Computed values

We ran self-consistent phonons (a learned potential corrected by r²SCAN, on DFT's structure as the potential relaxed it when warm) on cubic perovskite CsF3Hg and found that its lowest temperature of dynamical stability from SCPH with an r2SCAN-corrected MLIP is 0.0 K, its static-limit frequency of the lowest-lying mode that doubles the unit cell, from SCPH at 300 K with a machine-learned potential corrected to the r2SCAN level is 44 cm-1, its static SCPH frequency of the lowest zone-center optical mode at 300 K using an r2SCAN-corrected MLIP is 65 cm-1, its static frequency of the lowest zone-center optical phonon, if polar, at 300 K (SCPH, r2SCAN-corrected potential) is 65 cm-1, its minimum static SCPH frequency in the supercell at 300 K with a machine-learned potential corrected to r2SCAN is 26 cm-1 and its SCPH vibrational entropy S_vib at 300 K (r2SCAN-corrected potential) is 199.0 J/(mol K).